Compound; Symmetry; Functional; Result
MgAu5Ga; P4/mmm; r2SCAN; (ρλ)_max (worst transport axis) 10.3 ×10⁻¹⁶ Ω m²
tetragonal CaAu2Zn4; P42/mnm; r2SCAN; (ρλ)_max (worst transport axis) 14.0 ×10⁻¹⁶ Ω m²
rhombohedral La4Mg; R-3m; r2SCAN; (ρλ)_max (worst transport axis) 16.6 ×10⁻¹⁶ Ω m²
orthorhombic Sc5WRu6; Cmmm; r2SCAN; (ρλ)_max (worst transport axis) 13.0 ×10⁻¹⁶ Ω m²
orthorhombic CeOs2B2; Fddd; r2SCAN; "(ρλ)_max (worst transport axis) 24.7 ×10⁻¹⁶ Ω m²; current spin polarization -49 %"
orthorhombic Ba4AlBi8; Pmm2; r2SCAN+rVV10; (ρλ)_max (worst transport axis) 62.1 ×10⁻¹⁶ Ω m²
tetragonal NbPd12Ga3; P4/mmm; r2SCAN; (ρλ)_max (worst transport axis) 26.2 ×10⁻¹⁶ Ω m²
triclinic Pt4Zn7Ga; P-1; r2SCAN; (ρλ)_max (worst transport axis) 25.5 ×10⁻¹⁶ Ω m²
orthorhombic CuInGa; Pmmm; r2SCAN; (ρλ)_max (worst transport axis) 13.4 ×10⁻¹⁶ Ω m²
ScZr2Ru4Al; R-3m; r2SCAN; (ρλ)_max (worst transport axis) 15.5 ×10⁻¹⁶ Ω m²
HfTiW; Imma; r2SCAN; (ρλ)_max (worst transport axis) 13.1 ×10⁻¹⁶ Ω m²
tetragonal Co8Cu; I4/mmm; r2SCAN; "(ρλ)_max (worst transport axis) 8.26 ×10⁻¹⁶ Ω m²; current spin polarization 59 %"
Y4ZrSb5; I4/m; r2SCAN+rVV10; (ρλ)_max (worst transport axis) 35.5 ×10⁻¹⁶ Ω m²
orthorhombic Hf6Co2Pt; Immm; r2SCAN; (ρλ)_max (worst transport axis) 39.5 ×10⁻¹⁶ Ω m²
tetragonal CaNi4Ga4; P42/nmc; r2SCAN; (ρλ)_max (worst transport axis) 12.6 ×10⁻¹⁶ Ω m²
orthorhombic Hf3Cr2Ga6; Pmmn; r2SCAN; (ρλ)_max (worst transport axis) 37.3 ×10⁻¹⁶ Ω m²
monoclinic Pd3ZnSb; P21/m; r2SCAN; (ρλ)_max (worst transport axis) 20.9 ×10⁻¹⁶ Ω m²
orthorhombic V3Rh3Pd2; Immm; r2SCAN; (ρλ)_max (worst transport axis) 22.9 ×10⁻¹⁶ Ω m²
tetragonal NbAuAl; I4mm; r2SCAN; (ρλ)_max (worst transport axis) 26.5 ×10⁻¹⁶ Ω m²
tetragonal MgPd3; I4/mmm; r2SCAN; (ρλ)_max (worst transport axis) 19.0 ×10⁻¹⁶ Ω m²
double perovskite Ca2CrReO6; -; r2SCAN+U; "(ρλ)_max (worst transport axis) 539 ×10⁻¹⁶ Ω m²; current spin polarization -100 %"
tetragonal MgHfIn2; P4/mmm; r2SCAN; (ρλ)_max (worst transport axis) 16.2 ×10⁻¹⁶ Ω m²
hexagonal Hf3Pt3Zn2; P63/mcm; r2SCAN; (ρλ)_max (worst transport axis) 17.6 ×10⁻¹⁶ Ω m²
orthorhombic Ti3IrN; Imma; r2SCAN; (ρλ)_max (worst transport axis) 26.0 ×10⁻¹⁶ Ω m²
hexagonal BaPt2Zn3; P6/mmm; r2SCAN; (ρλ)_max (worst transport axis) 21.3 ×10⁻¹⁶ Ω m²
orthorhombic Ta5Nb6Sb; Immm; r2SCAN; (ρλ)_max (worst transport axis) 13.7 ×10⁻¹⁶ Ω m²
rhombohedral Sr2P; R-3m; r2SCAN+rVV10; "(ρλ)_max (worst transport axis) 127 ×10⁻¹⁶ Ω m²; current spin polarization 11 %"
orthorhombic Ta14WIr; Cmmm; r2SCAN; (ρλ)_max (worst transport axis) 13.2 ×10⁻¹⁶ Ω m²
LaPdGa3; Cmcm; r2SCAN; (ρλ)_max (worst transport axis) 19.5 ×10⁻¹⁶ Ω m²
tetragonal Ni4RhPt4; I4/mmm; r2SCAN; "(ρλ)_max (worst transport axis) 8.25 ×10⁻¹⁶ Ω m²; current spin polarization 35 %"
D019 Co3Pt; P63/mmc; r2SCAN; "(ρλ)_max (worst transport axis) 13.1 ×10⁻¹⁶ Ω m²; current spin polarization 78 %"
BaMg6In4; P-6m2; r2SCAN; (ρλ)_max (worst transport axis) 28.7 ×10⁻¹⁶ Ω m²